- C14H10F2N2 (P21/c): r2SCAN+rVV10 zz component of the N electric-field-gradient tensor in its principal axis system -9.94 ×10²¹ V/m², (Vxx − Vyy)/Vzz at the N site 0.15, abs(CQ) for N 4.91 MHz, highest NQR transition frequency for N 3.86 MHz, zz component of the F electric-field-gradient tensor in its principal axis system 26.9 ×10²¹ V/m², (Vxx − Vyy)/Vzz at the F site 0.18
- film of Ag3Sn(100) on t-HfO2(101): r2SCAN+rVV10 (remark: this method failed a lab check: work of separation) W_sep 0.70 J m-2
- V2MoO8 (Cmm2): r2SCAN+rVV10 percentage change in lattice constant a for a volume change of 1% 0.06, per cent change in b-axis length for a unit-cell volume change of 1 per cent 0.05, percentage change in lattice constant c for a volume change of 1% 0.89
- K2CaCdP2 (Ibam): r2SCAN+rVV10 K0 30 GPa
- Hg2TcO2F4 (C2/m): r2SCAN+rVV10 E_form -1.61 eV/atom
- Ca2NiRh3Ga4 (P-4m2): r²SCAN avg. Bader charge (Ca) 1.43 e, avg. Bader charge (Ni) -0.37 e, avg. Bader charge (Rh) -1.09 e, avg. Bader charge (Ga) 0.20 e
- CrNbO4 (I4_1md): derived from the RPA on the spins' coupling (on r2SCAN+U's orbitals) (remark: too small to rank the orders) RPA energy of the ferromagnetic state relative to the most stable antiparallel order 0.4 meV per magnetic atom
- Ba2MnPd3As4 (P-4m2): r²SCAN G-modulus 36.8 GPa, Young's modulus 95.3 GPa, Poisson ratio 0.29, D_calc 7.36 g/cc, bulk modulus of elasticity 77.3 GPa, universal anisotropy index A^U 0.36
- Co3Cu2 (Cm), Pt_{Cu} (next to 10 Co and 2 Cu), substituted fraction x = 1/12: r²SCAN near-Fermi-level density of states (DOS, window half-width ≈ 0.4 eV) 0.758 states/eV per atom, degree of spin polarisation around EF -64.32 %, total magnetization of the cell 34.01 Bohr magnetons, maximum site-projected spin moment 1.983 Bohr magnetons
- CoRh2Ir (I4/mmm): r²SCAN resistivity–mean free path product along the worst axis 10.9 ×10⁻¹⁶ Ω m²
- Na4OsN3 (Cc), Mössbauer signal from 189Os nuclei: r²SCAN δ(Os) relative to the ¹⁸⁹Ir source -3.16 mm/s
- ordered Sr0.2Ca0.8O (C2/m), Cl_{O}, Wyckoff 2c, x = 0, y = 0, z = 0.5, in the chemical potential limit that most favors the defect: r2SCAN with HSE06 band edges (remark: further charges may be stable) E_form at the VBM (q = +1) -2.17 eV, E_form at the VBM (q = 0) 2.97 eV
- a-Sm0.9Nb0.1O1.6 on a GaN substrate: r2SCAN with hybrid band edges (remark: a learned potential made the glass; this method failed a lab check: barrier for electrons; 4f levels left out) electron barrier from GaN into Sm0.9Nb0.1O1.6 1.298 eV
- Ba2CeAcSe4 (P2/m): r2SCAN+rVV10 zz component of the Ac electric-field-gradient tensor in its principal axis system 5.69 ×10²¹ V/m², (Vxx − Vyy)/Vzz at the Ac site 0.46
- Sr5Pd3 (I4/mcm): r²SCAN interstitial electron count per f.u. 0.07
- La3AuSiSe7 (P6_3): r2SCAN+rVV10 G-modulus 31.2 GPa, Young's modulus 79.9 GPa, Poisson ratio 0.28, D_calc 6.44 g/cc, bulk modulus of elasticity 60.4 GPa, universal anisotropy index A^U 0.02
- a-Ge16Sb20Se64: r2SCAN+rVV10 (remark: a learned potential made the glass; this method failed its lab check; its conductivities tend to be low) thermal conductivity (Allen-Feldman, 100 K) 0.133 W m⁻¹ K⁻¹, thermal conductivity (Allen-Feldman, 150 K) 0.141 W m⁻¹ K⁻¹, thermal conductivity (Allen-Feldman, 200 K) 0.145 W m⁻¹ K⁻¹, thermal conductivity (Allen-Feldman, 250 K) 0.147 W m⁻¹ K⁻¹, thermal conductivity (Allen-Feldman, 400 K) 0.149 W m⁻¹ K⁻¹, thermal conductivity (Allen-Feldman, 500 K) 0.150 W m⁻¹ K⁻¹
- SnP2O6F2 (P-3): HSE06+BSE binding energy Eb of the lowest-energy direct exciton 1.729 eV, energy of the lowest optically active exciton 5.376 eV, RI at 589 nm (incl. excitons) 1.633
- LaPdCd (P-62m), (10-10)-oriented surface, thickness t = 19.8 Å: r2SCAN+D3(BJ)-ATM+SOC γ_surf 1.29 J m-2
- CaY2Te2Se2 (P2/m): HSE ε_inf 6.28, refractive index (RI) 2.51, linear birefringence 0.198, reflectance in the transparent region below the gap 0.185, clamped-ion polarisability 33.3 Å³ per formula unit
- La5Ni3Ga2Si3IF (R3m): r2SCAN+rVV10 (remark: the magnetic order is undecided) net magnetic moment μ 0.02 μB/atom
- InP: HSE06+D3 calculated VBM–CBM gap 1.59 eV [experiment: band gap = 1.34 eV (298 K)]
- In2TiO5 (Cmcm): r²SCAN convex hull distance ΔE_hull 66 meV/atom, cohesive energy (E_coh) 5.30 eV/atom, D_calc 5.56 g/cc [experiment: In2TiO5 (Pnma): density = 6.25 g/cm³ (measured density)]
- ScMnAsO (P4/nmm): r²SCAN pressure derivative of the band gap 0.8 meV/GPa, calculated band gap volume deformation potential -0.07 eV, calculated derivative of the smallest direct gap with respect to ln V 0.18 eV, log-log slope of magnetic moment versus volume 0.50, bulk modulus of elasticity 83.7 GPa